formula, space group, system, method, remark, result, experiment
Sr, No. 225, -, PET-OMAD-S (machine-learned potential), -, directionally averaged linear coefficient of thermal expansion (CTE) at room temperature 23.69 ×10⁻⁶ K⁻¹; mean Gruneisen parameter ⟨γ⟩ (300 K) 1.049; molar heat capacity at constant pressure and 300 K 25.25 J/(mol K); 298.15 K entropy 53.64 J/(mol K), "linear thermal expansion coefficient = 23 10⁻⁶/K (fcc, 293 K), Grüneisen parameter = 1, heat capacity = 26.4 J/(mol K) (fcc), standard entropy = 12.5 cal/(mol K) (fcc)"
AlMnPt, No. 194, -, "r2SCAN, harmonic", -, "upper bound over lower bound of the lowest forbidden phonon frequency range (DFT-r2SCAN, 1 if there is none) 1.25; zero-point energy (r2SCAN) 34.0 meV/atom; r2SCAN phonon entropy Sph(298 K) 99.3 J/(mol K)", -
CeHf3O8, No. 2, -, r²SCAN, -, constant-volume heat capacity at 50 K 38 J/(mol K); constant-volume heat capacity at 100 K 98 J/(mol K); constant-volume heat capacity at 200 K 186 J/(mol K); constant-volume heat capacity at 298 K 233 J/(mol K); constant-volume heat capacity at 600 K 278 J/(mol K); constant-volume heat capacity at 1000 K 292 J/(mol K), -
Ba2CoFeMn2P4, No. 21, 3 GPa, PBEsol+DMFT, -, γel 22.29 mJ/(mol K²), -
I-Cu2MoS4, I-42m, -, r2SCAN+rVV10, -, S_vib at 50 K 23.1 J/(mol K); S_vib at 100 K 65.8 J/(mol K); S_vib at 200 K 143.5 J/(mol K); S_vib at 298 K 201.6 J/(mol K); S_vib at 600 K 315.0 J/(mol K); S_vib at 1000 K 402.5 J/(mol K), -
CoO6Sr3Y, No. 167, -, r2SCAN+U, -, constant-volume heat capacity at 50 K 33 J/(mol K); constant-volume heat capacity at 100 K 98 J/(mol K); constant-volume heat capacity at 200 K 185 J/(mol K); constant-volume heat capacity at 298 K 224 J/(mol K); constant-volume heat capacity at 600 K 260 J/(mol K); constant-volume heat capacity at 1000 K 270 J/(mol K), -
Co3Pt, I4/mmm, -, PBEsol+DMFT, -, γel 58.16 mJ/(mol K²), -
FeP2Ru, No. 26, -, r²SCAN, -, energy above the convex hull 27 meV/atom; atomisation energy per atom 4.95 eV per atom; density of states at the Fermi level 0.33 per eV per atom; band-structure Sommerfeld coefficient γ_band 3.12 mJ/(mol K²); density ρ 7.34 g/cm3, -
Ba3GaSn3, No. 12, -, r²SCAN, -, energy above the convex hull 46 meV/atom; atomisation energy per atom 3.40 eV per atom; density of states at the Fermi level 0.31 per eV per atom; band-structure Sommerfeld coefficient γ_band 5.18 mJ/(mol K²); density ρ 5.57 g/cm3; spin-orbit-corrected formation energy per atom -0.728 eV per atom, -
In10Ni3, No. 166, -, "PET-MAD, harmonic, on a structure that the potential relaxed and DFT didn't", -, "upper-to-lower edge frequency ratio of the lowest phonon band gap (machine-learning potential, 1 if no gap) 1.08; MLIP zero-point energy E_ZPE 21.6 meV/atom; harmonic lattice entropy at 298 K from ML force field phonons 562 J/(mol K)", -
antiperovskite AlLa3N, -, -, "a learned potential, quasi-harmonic to first order, at constant pressure, without any electrons' part, on a structure that the potential relaxed and DFT didn't", -, molar heat capacity Cp at room temperature using a machine-learning force field 118.0 J/(mol K), -
AlPdSn, No. 216, -, r²SCAN, -, directionally averaged linear coefficient of thermal expansion (CTE) at room temperature 11.42 ×10⁻⁶ K⁻¹; mean Gruneisen parameter ⟨γ⟩ (300 K) 1.882; molar heat capacity at constant pressure and 300 K 72.72 J/(mol K); 298.15 K entropy 103.32 J/(mol K), -
IO6Sc2, No. 136, -, r²SCAN, -, energy above the convex hull 71 meV/atom; atomisation energy per atom 5.13 eV per atom; density of states at the Fermi level 0.33 per eV per atom; band-structure Sommerfeld coefficient γ_band 6.93 mJ/(mol K²); density ρ 4.74 g/cm3; spin-orbit-corrected formation energy per atom -2.188 eV per atom, -
Al2O6ScY, No. 31, -, "r2SCAN, quasi-harmonic to first order, at constant pressure, with the electrons' part, if any", -, heat capacity at constant pressure at room temperature (r2SCAN) 181 J/(mol K), -
Ga2SSi, No. 122, -, r²SCAN, -, constant-volume heat capacity at 50 K 22.8 J/(mol K); constant-volume heat capacity at 100 K 50.0 J/(mol K); constant-volume heat capacity at 200 K 78.4 J/(mol K); constant-volume heat capacity at 298 K 88.8 J/(mol K); constant-volume heat capacity at 600 K 96.8 J/(mol K); constant-volume heat capacity at 1000 K 98.8 J/(mol K), -
AlAuLa2, No. 123, -, r²SCAN, -, energy above the convex hull 80 meV/atom; atomisation energy per atom 4.32 eV per atom; density of states at the Fermi level 0.79 per eV per atom; band-structure Sommerfeld coefficient γ_band 7.48 mJ/(mol K²); density ρ 7.62 g/cm3; spin-orbit-corrected formation energy per atom -0.608 eV per atom, -
CdNiTh, No. 63, -, r²SCAN, -, energy above the convex hull 0.0 meV/atom; atomisation energy per atom 4.27 eV per atom; density of states at the Fermi level 0.50 per eV per atom; band-structure Sommerfeld coefficient γ_band 3.51 mJ/(mol K²); density ρ 10.25 g/cm3; spin-orbit-corrected formation energy per atom -0.399 eV per atom, -
Ag5Au5Zn2, No. 12, -, r²SCAN, -, energy above the convex hull 22 meV/atom; atomisation energy per atom 2.97 eV per atom; density of states at the Fermi level 0.26 per eV per atom; band-structure Sommerfeld coefficient γ_band 7.3 mJ/(mol K²); density ρ 13.59 g/cm3; spin-orbit-corrected formation energy per atom -0.106 eV per atom, -
AsPRh3, No. 24, "+2.4% biaxial strain in (100), no Poisson relaxation", PBEsol+DMFT, -, γel 6.430 mJ/(mol K²), -
MoTe4Ti, No. 187, -, PBEsol+DMFT, -, γel 5.700 mJ/(mol K²), -
"non-crystalline Al–Si–Y–O–N (13.9 at.% Al, 13.2 at.% Si, 11.6 at.% Y, 54.5 at.% O and 6.7 at.% N)", -, -, r2SCAN+rVV10, a learned potential made the glass, vibrational entropy at 300 K 1.88 k_B per atom; zero-point vibrational energy (ZPVE) 87.8 meV/atom, -
CaGe2IrMn, No. 119, -, r²SCAN, -, energy above the convex hull 3 meV/atom; atomisation energy per atom 4.66 eV per atom; density of states at the Fermi level 0.41 per eV per atom; band-structure Sommerfeld coefficient γ_band 4.80 mJ/(mol K²); density ρ 8.02 g/cm3; spin-orbit-corrected formation energy per atom -0.618 eV per atom, -
Ni3Si2, No. 62, -, r²SCAN, -, energy above the convex hull 41 meV/atom; atomisation energy per atom 5.13 eV per atom; density of states at the Fermi level 0.51 per eV per atom; band-structure Sommerfeld coefficient γ_band 6.05 mJ/(mol K²); density ρ 6.69 g/cm3, Ni3Si2 (Cmc21): density = 6.72 g/cm³ (X-ray)
Al5Rh6Sc, No. 65, -, r²SCAN, -, energy above the convex hull 5 meV/atom; atomisation energy per atom 5.71 eV per atom; density of states at the Fermi level 0.23 per eV per atom; band-structure Sommerfeld coefficient γ_band 6.6 mJ/(mol K²); density ρ 8.04 g/cm3, -
Be2Cu2GeO5, No. 72, -, "PET-MAD, harmonic, at constant volume, on a structure that the potential relaxed and DFT didn't", -, harmonic heat capacity at 298 K by a learned potential 166 J/(mol K), -
MnPd3Si4Y2, No. 115, -, r²SCAN, -, energy above the convex hull 0.0 meV/atom; atomisation energy per atom 5.14 eV per atom; density of states at the Fermi level 0.40 per eV per atom; band-structure Sommerfeld coefficient γ_band 9.5 mJ/(mol K²); density ρ 6.50 g/cm3, -
Ga2Nb2Ta, No. 127, -, r²SCAN, -, energy above the convex hull 0.0 meV/atom; atomisation energy per atom 5.75 eV per atom; density of states at the Fermi level 0.35 per eV per atom; band-structure Sommerfeld coefficient γ_band 4.10 mJ/(mol K²); density ρ 10.12 g/cm3; spin-orbit-corrected formation energy per atom -0.448 eV per atom, -
CoTa8, No. 139, "(001) biaxial strain, ε = -2%", PBEsol+DMFT, -, γel 17.190 mJ/(mol K²), -
BaRuSb, No. 129, -, PBEsol+DMFT, -, γel 5.688 mJ/(mol K²), -
Al2V, No. 139, -, PBEsol+DMFT, not the ground state, γel 21.528 mJ/(mol K²), -
Ca2Sb6Th3Y, No. 12, -, "r2SCAN, quasi-harmonic to first order, at constant pressure, with the electrons' part, if any", -, heat capacity at constant pressure at room temperature (r2SCAN) 296 J/(mol K), -
HfZrNb2Ga2, I4mm, -, PBEsol+DMFT, -, γel 13.890 mJ/(mol K²), -